AM05 run on Pd3Te8 (space group R-3), +1.6% uniaxial strain along [0001] finished: calculated band gap Eg = 0.00 eV
r2SCAN run on SrRuO3 (space group Pnma), dilute Si solute (remark: it replaces Ru) finished: ΔH_sol at saturation = 1.83 eV, solute relaxation volume = -11.0 Å³ per solute atom
r2SCAN+U run on SrMn2O6 (space group P-31m, no. 162) (remark: metallic, and in good metals electrons carry most of the heat) finished: Pugh ratio (K/G) = 3.11, speed of sound (longitudinal) = 5.87 km/s, transverse speed of sound = 2.78 km/s, Debye-averaged speed of sound = 3.13 km/s, θ_Debye = 401 K, κ_min = 1.2 W/(m·K)
r2SCAN with HSE06 band edges run on TiSi/Si (100) (remark: this method failed its lab check) finished: electron injection barrier = 0.47 eV, hole injection barrier = 0.65 eV
r2SCAN+SOC run on Sr2MnNbO6 (space group Fm-3m, no. 225) finished: magnetic moment = 0.40 μ_B/atom
LDA run on gupeiite (Fe3Si) finished: density of states within about 0.4 eV of the Fermi energy = 1.056 states/eV per atom, spin polarization near the Fermi level = 20.32 %, maximum local spin moment = 2.440 μ_B; vs measured: ordered moment 2.2 μB (DO3, for Fe, B site)
PBEsol run on ScInN2 (space group Pmmn, no. 59), at 2 GPa finished: softest optical mode frequency at q = 0 (negative if unstable) = 115.3 cm-1, Tr(κL)/3 at 300 K = 12.71 W/(m·K), average κL at 300 K (isotopically pure) = 12.72 W/(m·K)
r2SCAN+rVV10 on a learned potential's paths run on BaIn2P2 (space group P2_1/m, no. 11), Ba vacancy (Vac_Ba) diffusion, ion charge: 2, path: the easiest finished: migration barrier Em = 1.21 eV
r2SCAN run on Ba3Ca5 (space group Cmmm) finished: avg. Bader vol. (Ba) = 45.5 Å³, avg. Bader vol. (Ca) = 54.6 Å³
r2SCAN + spin-orbit coupling run on AuAsS (space group Pca2_1, no. 29), n-type conduction (remark: The undoped crystal's own electrons and holes change the coefficient by 10 μV/K or more up to 10¹⁸ per cm³ at 600 K and up to 10¹⁹ at 900 K, and the second set's often at heavier doping and lower temperature too. Those values hang on the gap, and on giving electrons and holes the same relaxation time. r2SCAN usually makes a gap too narrow. HSE06 gives these bands a gap of 0.84 eV) finished: max. power factor/τ (T = 300 K) = 6.8 ×10¹⁰ W/(m K² s), max. power factor/τ (T = 600 K) = 21 ×10¹⁰ W/(m K² s), max. power factor/τ (T = 900 K) = 37 ×10¹⁰ W/(m K² s)
r2SCAN run on Ba3Zn4Si4 (space group Immm, no. 71) finished: real part ε1 of the complex permittivity for 633 nm light = 13, ε2 at 633 nm = 17
r2SCAN run on Hf2TiPtN (space group P4/mmm, no. 123) finished: abs. cross section per particle volume (small sphere in water, 400–700 nm) = 15 μm²/μm³, abs. cross section per particle volume (small sphere in water, 700–1350 nm) = 5.0 μm²/μm³
r2SCAN+rVV10 run on KBaTaS4 (space group P21/m) finished: effective electron mass in the b direction = 0.70 m0, me* at 8° from c = 1.4 m0, conduction-band effective mass 8° off the bc-plane normal = 4.4 m0
r2SCAN run on Ca4SiAs (space group P4/mmm) finished: electric field gradient Vzz at As = -0.68 ×10²¹ V/m², (Vxx − Vyy)/Vzz at the As site = 0.00, magnitude of CQ(As) = 5.09 MHz, frequency of the uppermost As NQR line = 2.55 MHz
LDA run on TiSi (space group P4/mmm, no. 123), on the lattice of TiAl (remark: without LO-TO splitting) finished: maximum zone-center phonon frequency (no LO-TO splitting) = 281 cm-1
HSE06 + spin-orbit coupling run on MgScRhO4 (space group Imma), holes finished: S (300 K, doping 1e+18 cm⁻³) = 563 μV/K, S (300 K, doping 1e+19 cm⁻³) = 366 μV/K, S (300 K, doping 1e+20 cm⁻³) = 180 μV/K, S (300 K, doping 1e+21 cm⁻³) = 62 μV/K
PET-OMat-S (machine-learned potential) run on ZrNbCN (space group Pmma, no. 51) finished: softest optical mode frequency at q = 0 (negative if unstable) = 150.2 cm-1
r2SCAN run on Ca3Ni3Si2 (space group Pnma, no. 62) finished: stiffness matrix element C44 = 25.6 GPa, stiffness matrix element C55 = 48.0 GPa, stiffness matrix element C66 = 44.2 GPa
r2SCAN run on PtPb (space group P6_3/mmc, no. 194) finished: avg. Bader vol. (Pt) = 22.5 Å³, avg. Bader vol. (Pb) = 22.2 Å³
r2SCAN run on Li4Sr3P4 (space group Immm, no. 71) finished: effective electron mass in the b direction = 0.24 m0, conduction-band effective mass along a = 0.80 m0, electron effective mass along [001] = 12 m0
r2SCAN+rVV10 shifted to the HSE06 gap run on C10H7Br2NO3S (space group P-1, no. 2) finished: RI (long-wavelength limit) = 1.84, high-frequency dielectric constant = 3.38, index of refraction at 589 nm = 1.90, Δn(λ → ∞) = 0.439, refractive-index anisotropy at 589 nm = 0.494, Abbe number Vd = 16
r2SCAN run on (101) LaRh3Si2 surface (space group Imma, no. 74), top layer 2 Si, then LaRh2 finished: work function φ = 4.13 eV
HSE06 run on ScGaAlN3 (space group P3m1), +5.4% shear strain between [0001] and [11-20] finished: calculated direct gap Eg,dir = 3.096 eV
r2SCAN run on CaMgO2 (space group Pmmn, no. 59) finished: stiffness matrix element C11 = 273 GPa, stiffness matrix element C12 = 68.4 GPa, stiffness matrix element C13 = 63.9 GPa, stiffness matrix element C22 = 244 GPa, stiffness matrix element C23 = 77.2 GPa, stiffness matrix element C33 = 285 GPa